Calculated properties

Within SevenNet-0 (machine-learned potential), AlInNi2Pt2Ti2 in P-4m2 (-1% uniaxial strain along [001]) is found to have a lowest optical phonon frequency at Γ (imaginary shown as negative) of -51.27 cm⁻¹.
CoKCs2C6N6 in Fm-3m was studied in PET-OMat-S (machine-learned potential), where its lowest optical phonon frequency at Γ (imaginary shown as negative) equals -90.35 cm⁻¹.